First-principles data

At the DFT (LDA) level, Ag₂SrBaPAs [Imm2] (remark: doubtful: it includes the strain energy of another functional's geometry) shows an energy relative to the composition-weighted average of Sr₂Ag₂PAs and Ba₂Ag₂PAs in their P-6m2 forms of 9.163 meV atom⁻¹.